BaHfN2 (P4/nmm, #129), holes in the valence band / HSE06 + SOC / thermopower S with 1e+18 carriers/cm³ at 600 K: 688 uV/K / thermopower S with 1e+19 carriers/cm³ at 600 K: 491 uV/K / thermopower S with 1e+20 carriers/cm³ at 600 K: 302 uV/K / thermopower S with 1e+21 carriers/cm³ at 600 K: 136 uV/K
C19H13N (C2/c, #15) / r2SCAN+rVV10 / EFG tensor eigenvalue Vzz for N: -9.88 ×10²¹ V/m² / N quadrupolar asymmetry parameter ηQ: 0.33 / abs(CQ) for N: 4.89 MHz / highest-frequency N NQR line: 4.07 MHz
SnGe2SiS8 (P-4, #81) / HSE / theoretical smallest valence-to-conduction band gap at the same k-point: 3.650 eV
CuInAl3GaO8 (R3m, #160) / M06 / theoretical VBM–CBM gap: 2.19 eV
MgFe2 (P63/mmc) / r²SCAN / formation energy from the elements: 0.15 eV atom⁻¹
Nb4MoSi3 (I4/mcm, #140) / r²SCAN / plasma energy ħω_p: 3.06 eV / square root of the mean-square Fermi velocity: 3.04 ×10⁵ m/s / λ × ρ0: 17.4 ×10⁻¹⁶ Ω m² / plasma frequency along the direction where it is lowest: 2.63 eV / largest principal plasma frequency: 3.78 eV / resistivity–mean free path product along the best axis: 11.5 ×10⁻¹⁶ Ω m²
double perovskite Ba2CaTeO6, N(O) center / r2SCAN with HSE06 band edges / emission bandwidth at room temperature for electron capture by a center of charge 0: 0.66 eV
CsSnVBr6 (P312, #149) / r2SCAN+U+rVV10 / convex hull distance ΔE_hull: 90 meV per atom / volumetric mass density: 3.80 g/cm^3 / formation energy with SOC: -1.176 eV atom⁻¹
TbAl3Cl12 (P3_112, #151), (10-12)-oriented surface, terminated by Cl over Cl and 2 Cl, from the bulk band edges / r2SCAN+rVV10 (remark: 4f levels left out) / E_vac − E_CBM: 3.56 eV
β-AlGaO3/β-Al0.25Ga1.75O3 on β-AlGaO3(010) / a dielectric-dependent hybrid + SOC (remark: this method failed a lab check: barrier for holes) / Ev(β-AlGaO3) - Ev(β-Al0.25Ga1.75O3): -0.0451 eV
rock-salt SrO (Fm-3m), +1.6% biaxial strain in the (001) plane, other dimensions held / rigid-ion Morse (force field) / energy difference ΔE with respect to the unstrained lattice: 5.060 meV per atom / mean in-plane stress σ∥ (positive = tensile): 2.829 GPa
NaGaO2 (I-42d, #122), (100) biaxial strain, ε = -3% / GGA-PBEsol / lowest zone-center optical phonon frequency (negative if imaginary): 151.6 cm^-1 / average ε∞: 3.216 / orientationally averaged refractive index in the long-wavelength limit: 1.793